Simulation summary

| Crystal | Space group | Method | Result |
|---|---|---|---|
| HfO2 | P42/nmc | HISS | unit cell volume 65.60 Å³; number of atoms in the cell 6 |
| Cr2 Mg2 S5 | C2/m | r2SCAN+rVV10 | unit cell volume (72 atoms) 1282 Å³ |
| Hf1 S8 Sn3 | C2/m | PET-OMat-S+D3(BJ) (machine-learned potential) | volume of the unit cell (Z = 2) 538.1 Å³; volume per atom 22.42 Å³ |
| As3 Li1 O8 | C2/m | MACE-MPA-0 (machine-learned potential) | cell volume 299.6 Å³; number of formula units Z 2; volume per atom 12.48 Å³ |